Calculated properties

| compound | symmetry | functional | result |
|---|---|---|---|
| Zr4NbC5 | I4/mmm | DFT-r2SCAN | pressure shift rate of the highest-frequency vibrational mode 2.8 cm-1/GPa; −∂ln ν/∂ln V for the topmost phonon mode 1.07; minimum phonon Gruneisen parameter with a low-frequency cutoff of 50 cm-1 0.7; elastic bulk modulus 244 GPa |
| VF4 | P21/c | r²SCAN+U+rVV10 | pressure shift rate of the highest-frequency vibrational mode 1.9 cm-1/GPa; −∂ln ν/∂ln V for the topmost phonon mode 0.06; minimum phonon Gruneisen parameter with a low-frequency cutoff of 50 cm-1 0.03; elastic bulk modulus 25 GPa |
| CsCl-type ScIr | - | DFT-r2SCAN | pressure shift rate of the highest-frequency vibrational mode 2.5 cm-1/GPa; −∂ln ν/∂ln V for the topmost phonon mode 2.16; minimum phonon Gruneisen parameter with a low-frequency cutoff of 50 cm-1 2.16; elastic bulk modulus 180 GPa |
| cristobalite-like GeSe2 | I-42d | r²SCAN+rVV10 | pressure shift rate of the highest-frequency vibrational mode 3.4 cm-1/GPa; −∂ln ν/∂ln V for the topmost phonon mode 0.23; minimum phonon Gruneisen parameter with a low-frequency cutoff of 50 cm-1 -0.2; elastic bulk modulus 20 GPa |
| luzonite-type In0.75Ga0.25As | P-43m, cubic | r²SCAN+rVV10 | pressure shift rate of the highest-frequency vibrational mode 6.1 cm-1/GPa; −∂ln ν/∂ln V for the topmost phonon mode 1.64; minimum phonon Gruneisen parameter with a low-frequency cutoff of 50 cm-1 -2.1; elastic bulk modulus 63 GPa |
| LaRhGe2 | Cmcm, orthorhombic | DFT-r2SCAN | pressure shift rate of the highest-frequency vibrational mode 3.8 cm-1/GPa; −∂ln ν/∂ln V for the topmost phonon mode 1.58; minimum phonon Gruneisen parameter with a low-frequency cutoff of 50 cm-1 0.1; elastic bulk modulus 106 GPa |
| CrPSe4 | C2/m, monoclinic | r²SCAN+rVV10 | pressure shift rate of the highest-frequency vibrational mode 1.7 cm-1/GPa; −∂ln ν/∂ln V for the topmost phonon mode 0.09; minimum phonon Gruneisen parameter with a low-frequency cutoff of 50 cm-1 0.05; elastic bulk modulus 25 GPa |
| ordered Hf0.75Zr0.25O2 | P-1, triclinic | DFT-r2SCAN | pressure shift rate of the highest-frequency vibrational mode 3.2 cm-1/GPa; −∂ln ν/∂ln V for the topmost phonon mode 0.78; elastic bulk modulus 190 GPa |
| AlTi7N8 | Fm-3m, cubic | DFT-r2SCAN | pressure shift rate of the highest-frequency vibrational mode 2.8 cm-1/GPa; −∂ln ν/∂ln V for the topmost phonon mode 1.27; minimum phonon Gruneisen parameter with a low-frequency cutoff of 50 cm-1 1.1; elastic bulk modulus 292 GPa |